First-principles data

- RbGeH$_{2}$ in C2, monoclinic: BEEF-vdW volume of the unit cell 428.8 Å³, number of formula units Z 4
- Mg2SnSiP4 in I-4: HSE06 volume of the unit cell (16 atoms) 365.1 Å³
- CdZnTe$_{2}$ in I-42d, tetragonal: HSE06+D3 volume of the unit cell 485.3 Å³, number of formula units Z 4
- Sb2AsS2 in C2/m: r2SCAN+D4 volume of the unit cell (Z = 4) 493.8 Å³, volume per atom 24.69 Å³
- Hf$_{5}$MoAl$_{2}$ in R-3m, rhombohedral: r2SCAN volume of the unit cell (hexagonal axes, Z = 3) 467.5 Å³, volume per atom 19.48 Å³
- wurtzite BP: r2SCAN volume of the unit cell 46.77 Å³, number of atoms in the cell 4
- La4AgAuCu2Se8 in P2: PBEsol volume of the unit cell 374.6 Å³, number of atoms in the cell 16, volume per atom 23.41 Å³
- Pd$_{7}$Ge$_{2}$Si$_{2}$ in P3m1, trigonal: PET-MAD-S 1.6 (machine-learned potential) volume of the unit cell 174.5 Å³, number of atoms in the cell 11
- CaPdO$_{3}$ in P6$_{3}$mc, hexagonal: MACE-MPA-0 (machine-learned potential) volume of the unit cell 139.2 Å³, number of atoms in the cell 10
- LaScB$_{2}$Se$_{6}$ in R-3, rhombohedral: PBEsol volume of the unit cell (hexagonal axes, 30 atoms) 745.1 Å³
- BaIn$_{2}$P$_{2}$ in R-3m, rhombohedral: LDA volume of the unit cell (hexagonal axes) 397.5 Å³, number of formula units Z 3
- WAl in P4/nmm, tetragonal: r2SCAN volume of the unit cell 183.2 Å³, number of atoms in the cell 12
- Nb$_{2}$Ni$_{7}$ in C2/m, monoclinic: r2SCAN volume of the unit cell 213.9 Å³, number of formula units Z 2
- Sc4SbSeBr4 in P3m1: r2SCAN volume of the unit cell (10 atoms) 265.8 Å³
- In2GaAl3As6 in P-4m2: LDA volume of the unit cell 287.2 Å³, number of atoms in the cell 12
- AlTi$_{3}$N$_{4}$ in Pm-3m, cubic: r2SCAN volume of the unit cell (Z = 1) 74.16 Å³